Calculated properties

- Ge1 Ru1 Se1 (Pmn2₁): HSE06 + SOC σ/τ at zero doping and T = 600 K 0.00020 ×10¹⁸ per Ω m s, σ/τ at zero doping and T = 900 K 0.016 ×10¹⁸ per Ω m s
- P3 Sr1 (C2/m): HSE06 + SOC σ/τ (no doping, third principal direction, T = 300 K) 0.0013 ×10¹⁸ per Ω m s, σ/τ (no doping, third principal direction, T = 600 K) 0.086 ×10¹⁸ per Ω m s, σ/τ (no doping, third principal direction, T = 900 K) 0.46 ×10¹⁸ per Ω m s
- cubic CaAuBi: r²SCAN + SOC (remark: The undoped crystal's own electrons and holes change the coefficient by 10 μV/K or more up to 10²⁰ per cm³ at 300 K, up to 10²⁰ at 600 K and up to 10²⁰ at 900 K, and the second set's often at heavier doping and lower temperature too. Those values, of which some even have their sign reversed, hang on the overlap, and on giving electrons and holes the same relaxation time. r2SCAN can close a real gap. HSE06 gives these bands no gap) σ/τ at zero doping and T = 300 K 67 ×10¹⁸ per Ω m s, σ/τ at zero doping and T = 600 K 67 ×10¹⁸ per Ω m s, σ/τ at zero doping and T = 900 K 69 ×10¹⁸ per Ω m s
- Au1 Cu2 S4 Sb1 (I4̄2m): r²SCAN + SOC (remark: The undoped crystal's own electrons and holes change the coefficient by 10 μV/K or more up to 10²⁰ per cm³ at 300 K, up to 10²⁰ at 600 K and up to 10²¹ at 900 K, and the second set's often at heavier doping and lower temperature too. Those values hang on the overlap, and on giving electrons and holes the same relaxation time. r2SCAN can close a real gap. HSE06 gives these bands a gap of 0.34 eV) σ/τ at zero doping and T = 300 K 4.0 ×10¹⁸ per Ω m s, σ/τ at zero doping and T = 600 K 8.2 ×10¹⁸ per Ω m s, σ/τ at zero doping and T = 900 K 14 ×10¹⁸ per Ω m s
- Cr1 Ga4 (Im3̄m): HSE06 + SOC σ/τ at zero doping and T = 300 K 31 ×10¹⁸ per Ω m s, σ/τ at zero doping and T = 600 K 34 ×10¹⁸ per Ω m s, σ/τ at zero doping and T = 900 K 39 ×10¹⁸ per Ω m s
- Hf1 Se6 Zr2 (P3̄m1): r²SCAN + SOC (remark: The undoped crystal's own electrons and holes change the coefficient by 10 μV/K or more up to 10¹⁸ per cm³ at 600 K and up to 10¹⁹ at 900 K, and the second set's often at heavier doping and lower temperature too. Those values hang on the gap, and on giving electrons and holes the same relaxation time. r2SCAN usually makes a gap too narrow. HSE06 gives these bands a gap of 0.82 eV) intrinsic electrical conductivity in the a direction divided by the relaxation time at 300 K 0.00023 ×10¹⁸ per Ω m s, intrinsic electrical conductivity in the a direction divided by the relaxation time at 600 K 0.092 ×10¹⁸ per Ω m s, intrinsic electrical conductivity in the a direction divided by the relaxation time at 900 K 0.89 ×10¹⁸ per Ω m s
- Bi3 S3 Se1 (P2₁/m): HSE06 + SOC σ/τ at zero doping and T = 300 K 240 ×10¹⁸ per Ω m s, σ/τ at zero doping and T = 600 K 240 ×10¹⁸ per Ω m s, σ/τ at zero doping and T = 900 K 230 ×10¹⁸ per Ω m s
- Cu1 S1 Sc1 Sr1 Te2 (Cmcm): HSE06 + SOC intrinsic electrical conductivity in the a direction divided by the relaxation time at 600 K 0.00086 ×10¹⁸ per Ω m s, intrinsic electrical conductivity in the a direction divided by the relaxation time at 900 K 0.031 ×10¹⁸ per Ω m s, intrinsic b-axis conductivity normalised by the relaxation time τ at 600 K 0.00042 ×10¹⁸ per Ω m s, intrinsic b-axis conductivity normalised by the relaxation time τ at 900 K 0.015 ×10¹⁸ per Ω m s, c-axis electrical conductivity per relaxation time σ/τ of the undoped material at 600 K 0.00020 ×10¹⁸ per Ω m s, c-axis electrical conductivity per relaxation time σ/τ of the undoped material at 900 K 0.0065 ×10¹⁸ per Ω m s
- beta-CuGaO₂: r²SCAN + SOC (remark: The undoped crystal's own electrons and holes change the coefficient by 10 μV/K or more up to 10²⁰ per cm³ at 600 K and up to 10²¹ at 900 K, and the second set's often at heavier doping and lower temperature too. Those values, of which some even have their sign reversed, hang on the gap, and on giving electrons and holes the same relaxation time. r2SCAN usually makes a gap too narrow. HSE06 gives these bands a gap of 1.53 eV; The holes are so heavy that they may hop rather than move in bands, which the calculation assumes) intrinsic electrical conductivity in the a direction divided by the relaxation time at 300 K 0.00024 ×10¹⁸ per Ω m s, intrinsic electrical conductivity in the a direction divided by the relaxation time at 600 K 0.10 ×10¹⁸ per Ω m s, intrinsic electrical conductivity in the a direction divided by the relaxation time at 900 K 0.93 ×10¹⁸ per Ω m s, intrinsic b-axis conductivity normalised by the relaxation time τ at 300 K 0.00064 ×10¹⁸ per Ω m s, intrinsic b-axis conductivity normalised by the relaxation time τ at 600 K 0.25 ×10¹⁸ per Ω m s, intrinsic b-axis conductivity normalised by the relaxation time τ at 900 K 2.0 ×10¹⁸ per Ω m s
- As1 Ga3 Se2 Te1 (Cm): HSE06 + SOC intrinsic σ/τ along the most conductive axis at 600 K 0.0012 ×10¹⁸ per Ω m s, intrinsic σ/τ along the most conductive axis at 900 K 0.035 ×10¹⁸ per Ω m s, σ2/τ (undoped, 600 K) 0.00089 ×10¹⁸ per Ω m s, σ2/τ (undoped, 900 K) 0.026 ×10¹⁸ per Ω m s, σ/τ (no doping, third principal direction, T = 600 K) 0.00044 ×10¹⁸ per Ω m s, σ/τ (no doping, third principal direction, T = 900 K) 0.012 ×10¹⁸ per Ω m s
- Cu2 Sc1 Te4 Y1 (P2/m): HSE06 + SOC σ/τ (no doping, third principal direction, T = 300 K) 4.4e-05 ×10¹⁸ per Ω m s, σ/τ (no doping, third principal direction, T = 600 K) 0.016 ×10¹⁸ per Ω m s, σ/τ (no doping, third principal direction, T = 900 K) 0.17 ×10¹⁸ per Ω m s
- Cd4 S1 Se1 Te2 (I4̄2m): r²SCAN + SOC (remark: The undoped crystal's own electrons and holes change the coefficient by 10 μV/K or more up to 10¹⁸ per cm³ at 900 K, and the second set's often at heavier doping and lower temperature too. Those values hang on the gap, and on giving electrons and holes the same relaxation time. r2SCAN usually makes a gap too narrow. HSE06 gives these bands a gap of 1.16 eV) σ/τ at zero doping and T = 600 K 0.0014 ×10¹⁸ per Ω m s, σ/τ at zero doping and T = 900 K 0.035 ×10¹⁸ per Ω m s
- Ba1 Bi2 O1 Sr3 (I4mm): HSE06 + SOC σ/τ at zero doping and T = 600 K 0.0050 ×10¹⁸ per Ω m s, σ/τ at zero doping and T = 900 K 0.075 ×10¹⁸ per Ω m s
- Hf1 In2 S3 (P2₁/m): HSE06 + SOC σ/τ at zero doping and T = 300 K 0.35 ×10¹⁸ per Ω m s, σ/τ at zero doping and T = 600 K 2.4 ×10¹⁸ per Ω m s, σ/τ at zero doping and T = 900 K 5.4 ×10¹⁸ per Ω m s
- As1 Ba4 Bi1 O1 (I4mm): HSE06 + SOC σ/τ at zero doping and T = 600 K 0.0031 ×10¹⁸ per Ω m s, σ/τ at zero doping and T = 900 K 0.052 ×10¹⁸ per Ω m s
- Hg1 Te2 Zn1 (I4̄2d): HSE06 + SOC intrinsic electrical conductivity in the a direction divided by the relaxation time at 600 K 0.0014 ×10¹⁸ per Ω m s, intrinsic electrical conductivity in the a direction divided by the relaxation time at 900 K 0.032 ×10¹⁸ per Ω m s, c-axis electrical conductivity per relaxation time σ/τ of the undoped material at 600 K 0.0013 ×10¹⁸ per Ω m s, c-axis electrical conductivity per relaxation time σ/τ of the undoped material at 900 K 0.030 ×10¹⁸ per Ω m s